Simulation summary

When Pd5Au4 (C2/m) is calculated with r2SCAN meta-GGA, the elastic constant (C46) is 1.8 GPa.
When La3NiGe2 (Pnma) is calculated with r2SCAN meta-GGA, the log moment slope with log volume is 1.72 and the hydrostatic bulk modulus is 53.9 GPa.
When LiNb8O10 (I41/amd) is calculated with r2SCAN meta-GGA, the nearest neighbours (Li–O) is 1.95 Å and the nearest neighbours (Nb–O) is 2.05 Å.
We ran PBEsol + SOC on pyrite-type platinum dibismuthide (Pa-3) and found that its resistivity rise at 300 K is 0.34 % per K, its resistivity at 77 K is 8.0 μΩ cm, its resistivity of 8nm wire along best of three axes at 300 K is 110 μΩ cm, its current weighted mean free path at 300 K is 16 nm, its Drude lifetime at 300 K is 29 fs and its electronic thermal conductivity by Wiedemann Franz at 300 K is 20 W/(m K).
When FeRh11Bi36 (P-3) is calculated with r²SCAN+rVV10 (remark: the magnetic order is undecided), the magnetic moment is 0.02 μB/atom.
When CrSn2F11 (Iba2) is calculated with r²SCAN+U, the electron density of states mass is 3.0 m_e, the effective density of conduction states at 300 K is 1.3e+20 per cm³, the distance to the next conduction band of its spin is 0.12 eV, the distance to the conduction bottom of the other spin is 0.96 eV, the hole mass is 27 m_e and the hole density of states mass is 11 m_e.
We ran r2SCAN meta-GGA on ScGe2 (I41/amd) and found that its interband ε2 (3 eV) is 16 and its interband ε2 (5 eV) is 9.9.
When glassy Ga2O3-SiO2-In2O3-ZnO (molar ratio 46.6:36.6:6.1:10.7) is calculated with r²SCAN+rVV10 (remark: a learned potential made the glass; this method failed its lab check; its conductivities tend to be low), the Allen-Feldman thermal conductivity (100 K) is 0.409 W/(m K), the Allen-Feldman thermal conductivity (150 K) is 0.533 W/(m K), the Allen-Feldman thermal conductivity (200 K) is 0.612 W/(m K), the Allen-Feldman thermal conductivity (250 K) is 0.665 W/(m K), the Allen-Feldman thermal conductivity (400 K) is 0.752 W/(m K) and the Allen-Feldman thermal conductivity (500 K) is 0.780 W/(m K).
We ran r²SCAN with HSE06 band edges on B-site Be (BeB) in Sr3BN3 (P4/mmm) (defect formation energy minimized over growth conditions) and found that its formation energy with Fermi level at valence band top (charge 0) is 0.66 eV and its formation energy with Fermi level at valence band top (charge -1) is 0.69 eV.
We ran r2SCAN meta-GGA on a neutral S antisite on the P site (SP) in NiPS (Pca21) (24-atom supercell) and found that its density of states within about 0.4 eV of the Fermi level is 0.580 states/eV per atom.
We ran HSE06 hybrid DFT on ordered Sc0.25Ga0.25In0.25Al0.25N (Pm) (1/1 superlattice) and found that its reflectance at 589 nm is 16.61 %, its refractive index at 589 nm is 2.376, its extinction coefficient at 589 nm is 0.000, its refractive index at 193 nm is 2.870 and its extinction coefficient at 193 nm is 1.510.
When KAuBrCl2 (C2/m) is calculated with r²SCAN+rVV10, the nearest neighbours (Au–Cl) is 2.32 Å, the nearest neighbours (Au–Br) is 2.42 Å and the nearest neighbours (K–Br) is 3.28 Å.